Calculated properties

With r²SCAN, we obtain for InPd in Cmcm a Pd 4d PDOS at EF (states/eV/Pd atom) of 0.19, an In 5s PDOS at EF (states/eV/In atom) of 0.087 and an In 5p PDOS at EF (states/eV/In atom) of 0.32. With r²SCAN, we obtain for Ga2PtSc in Cmcm a Ga 4p electron count per atom (filled states) of 2.4 and an occupied Ga 4p band center relative to the Fermi level of -3.51 eV.